Computed values

Formula & Space group & Functional & Result \\
\hline
ScCuSi & #186 & r²SCAN & unit cell volume 93.84 Å³; number of atoms in the cell 6; volume per atom 15.64 Å³ \\
Pd3Cd & P63/mmc & PBEsol & cell volume V 124.5 Å³; number of atoms in the cell 8 \\
NaPbI$_{3}$ & #161 & r2SCAN+rVV10 & cell volume V (hexagonal axes, 30 atoms) 1202 Å³ \\
InNb$_{2}$HTe$_{4}$ & #160 & PBE & conventional cell volume (hexagonal axes, 24 atoms) 612.7 Å³ \\